Simulation summary

[PBE+U] F4KLiMn (P63) (remark: another spin order may be lower): magnetic moment = 5.00 μB per formula unit